Calculations on thiospinel Co3S4 with PET-MAD-S 1.6 (machine-learned potential) yield a unit cell volume of 788.9 Å³, a number of formula units Z of 8 and a volume per atom of 14.09 Å³. Calculations on Pt2Pd9Sb (P4/mmm) with DFT (r2SCAN) yield a volume of the unit cell of 184.4 Å³, a number of atoms in the cell of 12 and a volume per atom of 15.37 Å³. With PET-OMat-S+D3(BJ) (machine-learned potential), we obtain for Ga2In2Se3Te (P3m1) a volume of the unit cell (8 atoms) of 226.5 Å³. With r²SCAN+D4+SOC, we obtain for LaMgSrBaTe4 (P2/m) a unit cell volume (Z = 1) of 277.8 Å³. Calculations on Al4Pd2Zn (Cmmm) with rev-vdW-DF2 yield a cell volume V (Z = 2) of 220.4 Å³ and a volume per atom of 15.74 Å³. Calculations on Au5MgSr12 (Immm) with DFT (r2SCAN) yield a unit cell volume (Z = 2) of 1360 Å³ and a volume per atom of 37.77 Å³. Calculations on CoIrSi2 (P2_1) with MACE-MPA-0 (machine-learned potential) yield a unit cell volume of 96.91 Å³ and a number of atoms in the cell of 8. With r²SCAN0, we obtain for InRhNbLi (F-43m) a cell volume V (Z = 4) of 246.0 Å³ and a volume per atom of 15.37 Å³.